Computed values

Formula & Symmetry & Method & Volume [Å³ per atom] \\
\hline
La6Zr3O2 (lanthanum zirconium oxide) & I4/mmm & r2SCAN & 28.6 \\